Calculated properties

We ran r2SCAN+U on Tl$_{2}$PuI$_{2}$Br$_{4}$ [C2/m, #12] and found that its cell volume is 695.7 Å³, its number of atoms in the cell is 18 and its volume per atom is 38.65 Å³. When Ni2Hf3Si2O4 [I4/mmm] is calculated with r2SCAN, the volume of the conventional unit cell is 269.3 Å³ and the number of formula units Z is 2. When TmMnO$_{3}$ [P6$_{3}$cm, #185] is calculated with PBE+U, the conventional cell volume (Z = 6) is 373.2 Å³. We ran PBEsol on CoFe [Pm-3m] and found that its unit cell volume (Z = 1) is 21.89 Å³ and its volume per atom is 10.94 Å³.